Formula	Symmetry	Case	Theory	Defect formation energy ΔH_D,q (q = +1, E_F = E_V) [eV]	Defect formation energy ΔH_D,q (q = 0, E_F = E_V) [eV]	Defect formation energy ΔH_D,q (q = -1, E_F = E_V) [eV]
Rb2PdF6	Fm-3m, no. 225	H_i center, in the growth regime where the defect forms most readily	r2SCAN with HSE06 band edges	-1.51	0.86	4.57